Computed values

| formula | space group | theory | result |
|---|---|---|---|
| Sc3NiRh2Sn3 | P-62m, No. 189 | r2SCAN | unit-cell volume (Z = 1) 163.3 Å³ |
| CsCdAuS2 | Cmme, No. 67 | optB88-vdW | unit-cell volume (Z = 4) 568.4 Å³ |
| ZnSn2 | Fm-3m, No. 225 | r2SCAN | unit-cell volume 298.9 Å³; number of formula units Z 4 |
| In3ScN4 | Pm | SevenNet-0 (machine-learned potential) | unit-cell volume 125.4 Å³; number of formula units Z 1; volume per atom 15.68 Å³ |